At the r²SCAN level, the (001) HfNbGe surface (I4/mmm, #139) shows a work function of 3.19 eV.